DFT results

crystal; space group; theory; highest zone-centre vibration of the computed cell [cm⁻¹]; energy of mixing from MgF2 and CdF2 in the P42/mnm structure [meV/atom]
MgCdF4; I41md; r2SCAN+D4; 526.1; 27.11